Computed values

Tl2HgHfSe4 in C2/c, #15
functional: DFT-r2SCAN
electron mass in the lightest direction: 0.23 mₑ
electron mass in the heaviest direction: 6.94 mₑ
density-of-states mass of the electrons: 1.78 mₑ
electrons' distance to the next band at their edge: 0.39 eV
electrons' least distance to the next band, among the states near their edge: 0.28 eV
distance from the electrons' edge to the other spin's: 0.00 eV

HfS2 in R-3m, #166
functional: DFT-r2SCAN
electron mass in the lightest direction: 0.46 mₑ
electron mass in the heaviest direction: 2.63 mₑ
density-of-states mass of the electrons: 2.30 mₑ
electrons' distance to the next band at their edge: 2.89 eV
electrons' least distance to the next band, among the states near their edge: 2.58 eV
hole mass in the lightest direction: 0.37 mₑ

KGaO2 in R-3m, #166
functional: DFT-r2SCAN
electron mass in the lightest direction: 0.31 mₑ
electron mass in the heaviest direction: 0.46 mₑ
density-of-states mass of the electrons: 0.35 mₑ
electrons' distance to the next band at their edge: 2.46 eV
electrons' least distance to the next band, among the states near their edge: 2.38 eV
hole mass in the lightest direction: 1.65 mₑ